First-principles data

BaSrCoN2 [C2/m, No. 12] (temperature: 300) was studied in Boltzmann equation in the hybrid HSE06, where its mean relative phonon linewidth at 300 K (BTE, HSE06) equals 3.44 % and its κ_C/(κ_P + κ_C) at 300 K (phonon BTE, HSE06) equals 6.10 %.